We ran DFT-LDA on GaVO4 (Cmmm) and found that its cell volume V is 116.1 Å³ and its number of formula units Z is 2.

When HfZnAl2 (P4/mmm) is calculated with r2SCAN meta-GGA, the cell volume V is 65.28 Å³ and the number of formula units Z is 1.

We ran PET-MAD-S 1.6 (machine-learned potential) on Ga3As2Sb (Imm2) and found that its cell volume V is 296.6 Å³ and its number of atoms in the cell is 12.

We ran DFT-LDA on Pb₂ZnO₂Cl₂ (No. 12) and found that its cell volume V is 261.8 Å³, its number of atoms in the cell is 14 and its volume per atom is 18.70 Å³.

We ran PET-OMat-S (machine-learned potential) on Cu₂CdSiTe₄ (No. 42) and found that its cell volume V (32 atoms) is 917.8 Å³ and its volume per atom is 28.68 Å³.

We ran PET-MAD-S 1.6 (machine-learned potential) on In₂S₃ (No. 44) and found that its cell volume V is 266.3 Å³ and its number of atoms in the cell is 10.

We ran r2SCAN meta-GGA on Hf₃Mn (No. 71) and found that its cell volume V (Z = 2) is 151.9 Å³.

When ordered Ba₀.₅Sr₀.₅F₂ (No. 123) is calculated with r2SCAN meta-GGA, the cell volume V (6 atoms) is 107.7 Å³ and the volume per atom is 17.95 Å³.